DFT results

We ran DFT (PBEsol) on CrMo₂B₂ in P4/mbm, No. 127 and found that its total magnetic moment is 0.00 μB per formula unit.
We ran r2SCAN+D4 on Sb₂Te₃ in P2₁/m, No. 11 and found that its magnetic moment per formula unit is 0.00 μB.
When Ga₃Mn₂NaO₈ in Pmna, No. 53 is calculated with PBE+U, the net moment is 0.00 μB per formula unit.
We ran r2SCAN+rVV10 on NaBaAu3Sb2 in R-3m and found that its net moment per formula unit is 0.00 μB.